DFT results

crystal	functional	remark	valence band discontinuity ΔEv (positive if higher in the film) [eV]	conduction band discontinuity ΔEc (positive if higher in the film) [eV]
Nd2O2Te(103)/tetragonal BaTiO3(210) heterointerface	r²SCAN+rVV10 with HSE06 band edges	4f levels left out	2.16	1.04